DFT results

Calculations on trigonal VFe2Sr3O9 (P-3m1, trigonal) with r2SCAN+U yield a density of 5.44 g/cm³.

With r2SCAN+U, we obtain for Fe2SiO4 (I-42d) a density of 4.11 g/cm³ and an energy above competing phases of 30 meV/atom. Experiment gives Fe2SiO4 (fayalite, Pnma) a density of 4.393 g/cm³ (at STP).

With r2SCAN+rVV10, we obtain for tetragonal Sr4As2Te (I-42d, tetragonal) a density of 4.75 g/cm³, an energy above competing phases of -26 meV/atom and a cohesive energy of 3.92 eV/atom.

With DFT (r2SCAN), we obtain for trigonal InNi3Co2 (P3m1, trigonal) a density of 8.89 g/cm³, an energy above competing phases of 96 meV/atom, a cohesive energy of 4.30 eV/atom and a states at Fermi level of 0.68 per eV per atom.

With r2SCAN+rVV10, we obtain for Bi2O(SeO3)2 (P42/ncm) a density of 7.30 g/cm³, an energy above competing phases of 25 meV/atom and a cohesive energy of 3.90 eV/atom.

With r2SCAN+rVV10, we obtain for orthorhombic In5Hg2Te2 (Cmce, orthorhombic) a density of 8.15 g/cm³, an energy above competing phases of 84 meV/atom, a cohesive energy of 2.32 eV/atom and a states at Fermi level of 0.33 per eV per atom.

With DFT (r2SCAN), we obtain for melt-quenched amorphous ZrWSi (atomic ratio Zr:W:Si = 67:21:12) (remark: a learned potential made the glass) a density of 8.34 g/cm³.

With r2SCAN+rVV10, we obtain for glassy In–Mg–O (37.1 at.% In, 3.7 at.% Mg and 59.3 at.% O) (remark: a learned potential made the glass) a density of 6.70 g/cm³.